DFT results

Within rigid-ion Morse (force field), MgGeO3 in R32, #155 is found to have a lowest q = 0 optical phonon frequency ν_opt (minus sign if imaginary) of 188.4 cm-1.
ordered LaTe0.5S0.5 in R-3m, #166 was studied in r2SCAN+rVV10, where its electric field gradient V_zz at S equals -0.14 ×10²¹ V/m², its electric field gradient asymmetry η at the sulfur nucleus equals 0.00, its abs(C_Q) for S equals 0.233 MHz and its max. NQR freq. (S) equals 0.116 MHz.
Within r2SCAN, ZrSnO4 in I-4m2, #119 is found to have a specific heat c_v at 298 K of 0.412 J g⁻¹ K⁻¹.
Within r2SCAN, a film of Mo3Co on a-HfSiO4 (remark: a learned potential made the glass) is found to have a vacuum work function of the separated metal slab of 3.961 eV and an unrelaxed work of separation of 1.662 J/m^2.
Within PBEsol+DMFT, MgNi2Te3 in P6322, #182 (-0.8% (0001) biaxial strain) is found to have a highest long-lived on-site d-electron moment in the paramagnetic (PM) phase of 0.225 μ_B, a largest instantaneous d-shell magnetic moment of 1.006 μ_B and a m*/m_band of 1.581.
Within r2SCAN, TaNb2B6 in P6/mmm, #191 is found to have a DOS at E_F with SOC of 0.32 per eV per atom and a cohesive energy E_c including the spin-orbit interaction of 7.10 eV/atom.
Sc3MgN in Pm-3m, #221 was studied in r2SCAN, where its atomic volume equals 18.4 Å3/atom.
Within r2SCAN, TbNi4Si in Cmmm, #65 is found to have a bulk resistivity at room temperature of 15.0 μΩ·cm.
Within HSE06+D3, ScSb3Se4TeS in Pm, #6 (external pressure of 4.5 GPa) is found to have a d_max from Sc to its first coordination shell of 2.729 Å and a volume change of -11.27 %.
Within r2SCAN+rVV10 shifted to the HSE06 gap, BaYAgTe3 in Cmcm is found to have a calculated excess of the optical onset over the energy gap of 0.42 eV, a direct-transition absorption onset at α = 10 × 10⁴ cm⁻¹ of 2.93 eV, an optical absorption coefficient for vertical transitions at a wavelength of 589 nm of 1.4 per μm and a η_max of an ideal 0.5 μm thick solar cell (direct transitions only) of 17.1 %.
Na2TmSbS4 in P2/m, #10 was studied in r2SCAN, where its formation energy equals -1.45 eV/atom.
Tl2Zn(H2P2O7)2·2H2O in P-1, #2 was studied in r2SCAN shifted to the HSE06 gap, where its static index of refraction (electronic only) equals 1.64, its high-frequency dielectric constant equals 2.70, its index of refraction at 589 nm equals 1.66, its static electronic birefringence equals 0.032, its optical anisotropy Δn (589 nm) equals 0.032 and its Abbe number V_d equals 51.
Within r2SCAN, Li2Mg2Ag5 in P-1, #2 is found to have an incompressibility of 63 GPa.
La4Bi2AsSe in P2/m, #10 was studied in r2SCAN+rVV10 (remark: metallic, and in good metals electrons carry most of the heat), where its bulk-to-shear modulus ratio equals 1.75, its longitudinal acoustic velocity equals 3.91 km s⁻¹, its transverse acoustic velocity equals 2.23 km s⁻¹, its Debye velocity equals 2.47 km s⁻¹, its Debye temperature equals 231 K and its lower limit of lattice thermal conductivity equals 0.46 W m⁻¹ K⁻¹.
AgCr2S4 in C2/m, #12 was studied in r2SCAN + SOC, where its Ag orbital moment for magnetization along the b axis equals 0.015 μ_B.
Within r2SCAN, LuAg4 in I4/m, #87 is found to have a C11 of 128 GPa, a C12 of 75.6 GPa, a C13 of 89.4 GPa, a C33 of 119 GPa, a C44 of 57.0 GPa and a C66 of 41.8 GPa.
Within r2SCAN, Sc2ZnTiO6 in R-3 is found to have a static dielectric constant ε_0 of 32.4.
Ba2NbO4 in I4/mmm, #139 was studied in PBEsol+DMFT at 600 K, paramagnetic, where its correlation-induced mass enhancement calculated with DMFT equals 1.47, its γ_DMFT per f.u. equals 13.5 mJ/(mol K²), its largest DMFT instantaneous on-site magnetic moment (z component) equals 1.48 μ_B, its maximum persistent local magnetic moment along one axis in the paramagnetic state (DMFT) equals 0.40 μ_B and its calculated paramagnetic-phase band gap from dynamical mean-field theory equals 0.0 eV.
S vacancy in stannite Cu2ZnGeS4 in I-42m (in the growth that favours it most) was studied in r2SCAN with HSE06 band edges, where its midgap formation energy equals 1.75 eV.
YbTaF7 in P21/m, #11 was studied in HSE06, where its calculated E_g^dir equals 1.55 eV, its calculated energy gap including spin-orbit interaction equals 0.99 eV and its calculated minimum direct band gap with spin-orbit coupling equals 0.99 eV.
NiGa2O4 in Imma, #74 was studied in HSE06, where its max abs(m) in Ni atomic spheres equals 1.69 μ_B.
LaCoNiP2 in I-4m2, #119 was studied in r2SCAN, where its C11 equals 248 GPa, its C12 equals 49.6 GPa, its C13 equals 92.5 GPa, its C33 equals 138 GPa, its C44 equals 66.3 GPa and its C66 equals 80.4 GPa.
AgMnAuO4 in Imma, #74 was studied in r2SCAN+U, where its shear modulus μ equals 30.0 GPa, its tensile modulus equals 83.6 GPa, its Poisson's ratio ν equals 0.39, its density ρ equals 7.97 g cm⁻³, its bulk modulus (K) equals 127 GPa and its A_U equals 2.6.
CsSnICl2 in P21/m, #11 was studied in r2SCAN+rVV10, where its atomic volume equals 37.5 Å3/atom.